Computed values

Task: estimate the r²SCAN result for BaMgGa2Al [I-4m2].
Answer: Mg NQCC (absolute value) 5.27 MHz, highest nuclear quadrupole resonance frequency of magnesium 1.58 MHz, electric field gradient (EFG) V_zz at gallium nuclei -2.30 ×10²¹ V/m², quadrupole asymmetry parameter for gallium 0.05, Ga NQCC (absolute value) 9.51 MHz and highest nuclear quadrupole resonance frequency of gallium 4.76 MHz

Q: What does PET-MAD-S 1.6 (machine-learned potential) give for hexagonal AuCu₆Si [P6̄m2]?
A: The compression modulus is 148 GPa.

Task: estimate the r²SCAN result for orthorhombic Au₁₄GaGe [Amm2].
Answer: Au-5d N(E_F) per eV per Au atom 0.076, Ga-4s N(E_F) per eV per Ga atom 0.11, Ga-4p N(E_F) per eV per Ga atom 0.35, Ge-4s N(E_F) per eV per Ge atom 0.069 and Ge-4p N(E_F) per eV per Ge atom 0.41

Q: What does r²SCAN give for trigonal CHf₂N₄ [P3̄m1]?
A: The thermal expansion coefficient along the a axis at room temperature is 6.7 ppm/K, the coefficient of linear thermal expansion (CLTE) parallel to b at room temperature is 6.7 ppm/K and the α_c(300 K) is 8.0 ppm/K.